Calculated properties

Compound	Space group	Functional	Result
monoclinic Ga4 S7 Sn1	Pc	r²SCAN+D4	unit cell volume (Z = 2) 551.0 Å³
hexagonal Rh3 Y1	P6₃/mmc	r²SCAN+rVV10	unit cell volume 406.1 Å³; number of formula units Z 6; volume per atom 16.92 Å³
tetragonal As4 Sb2 Zn3	I4₁22	r²SCAN+rVV10	unit cell volume 834.8 Å³; number of atoms in the cell 36
trigonal C1 K7 N2	P-3m1	DFT-r2SCAN	unit cell volume 975.0 Å³; number of atoms in the cell 20
orthorhombic Co1 Cu1 Fe2	Pmmm	EAM (force field)	unit cell volume 46.83 Å³; number of formula units Z 1
rhombohedral Ag3 Ga1 Y4	R-3m	DFT-r2SCAN	unit cell volume (hexagonal axes) 567.1 Å³; number of formula units Z 3
rhombohedral As4 Ga4 In1 Sb1	R3m	PET-OMat-S+D3(BJ) (machine-learned potential)	unit cell volume (hexagonal axes) 757.3 Å³; number of formula units Z 3; volume per atom 25.24 Å³
cubic K₂Sn₂O₃	-	r²SCAN+rVV10	unit cell volume 567.3 Å³; number of formula units Z 4